C<sub>20</sub>H<sub>12</sub>I<sub>2</sub>N<sub>4</sub>O<sub>4</sub> (Cc) by rVV10 -> K<sub>0</sub> 11 GPa
Al<sub>3</sub>MnGd<sub>2</sub> (P6<sub>3</sub>/mmc) by DFT-r2SCAN -> shear modulus G 63 GPa, Young's modulus (Y) 147 GPa
Tm<sub>2</sub>HoDyN<sub>4</sub> (P2/m) by DFT-r2SCAN -> ΔH<sub>f</sub> -2.07 eV/atom
Ga<sub>7</sub>Rh<sub>2</sub>Mg<sub>3</sub> (C2/c) by DFT-r2SCAN -> rhodium electric field gradient (V<sub>zz</sub>) -1.99 ×10²¹ V/m², rhodium electric field gradient (EFG) asymmetry parameter 0.58
Fe<sub>3</sub>Mn<sub>5</sub> (Cmmm) by r2SCAN + spin-orbit coupling -> magnetocrystalline anisotropy constant 0.38 MJ/m³, E<sub>MAE</sub> 0.030 meV per magnetic atom, anisotropy field 0.94 T, magnetic hardness parameter 0.68, theoretical (BH)_max 206 kJ/m³, net spin magnetization 1.02 T
C<sub>2</sub>H<sub>14</sub>N<sub>6</sub>O<sub>6</sub>P<sub>2</sub>Zn (Fdd2) by r2SCAN+rVV10 -> energy above hull (E<sub>hull</sub>) 67 meV per atom, E<sub>coh</sub> 4.18 eV/atom, crystallographic density D<sub>x</sub> 1.86 g/cm3
BiZn<sub>2</sub>Pd<sub>6</sub> (C2/m) by DFT-r2SCAN -> mean interband ε″ (800–2500 nm) 46
TiKF<sub>4</sub> (Pnma) by r2SCAN+U -> electron band mass 29.00 m_0
LuYO2(O2) (Cm), holes by r2SCAN + spin-orbit coupling -> peak τ-scaled power factor σS²/τ at room temperature 15 ×10¹⁰ W/(m K² s), peak τ-scaled power factor σS²/τ at 600 K 40 ×10¹⁰ W/(m K² s), peak τ-scaled power factor σS²/τ at 900 K 48 ×10¹⁰ W/(m K² s)
ScRb<sub>3</sub>Cl<sub>6</sub> (Fm-3m), mobile holes (h⁺) by r2SCAN + spin-orbit coupling -> thermoelectric power at room temperature and a carrier density of 1e+18 cm⁻³ 752 uV/K, thermoelectric power at room temperature and a carrier density of 1e+19 cm⁻³ 554 uV/K, thermoelectric power at room temperature and a carrier density of 1e+20 cm⁻³ 355 uV/K, thermoelectric power at room temperature and a carrier density of 1e+21 cm⁻³ 158 uV/K
AuLaSe<sub>2</sub> (Pnnm) by DFT-HSE06 -> volume 28.9 Å³/atom
CuAu-I ordered GaInAs<sub>2</sub>, S<sub>As</sub>–H<sub>i</sub> center, chemically ordered alloy by DFT-HSE06 -> (2+/0) defect level above the top of the valence band 0.27 eV, (2+/0) defect level below the bottom of the conduction band 0.35 eV
TiHfSbAs (P6<sub>3</sub>mc) by DFT-r2SCAN -> closest Ti–As contact distance 2.56 Å, closest Hf–As contact distance 2.65 Å, closest Ti–Sb contact distance 2.83 Å
Ti<sub>3</sub>ZrN<sub>4</sub> (Cmmm) by DFT-r2SCAN -> transition temperature T<sub>c</sub> calculated with μ* set to 0.10 17 K, transition temperature T<sub>c</sub> calculated with μ* set to 0.16 10 K
Sr2Bi2ZnTi3O12 (C2) by DFT-r2SCAN -> crystallographic density D<sub>x</sub> 6.61 g/cm3, energy above the convex hull of competing phases 24 meV per atom, E<sub>coh</sub> 5.59 eV/atom
NbMnSr<sub>2</sub>O<sub>6</sub> (I4/m) by r2SCAN+U -> electron DOS effective mass 0.57 m_0, N<sub>C</sub> (300 K) 1.1e+19 cm⁻³, hole effective mass m<sub>h</sub>* 0.76 m_0, density of states effective mass of holes 2.9 m_0, hole effective density of states (Nv) at room temperature 1.3e+20 cm⁻³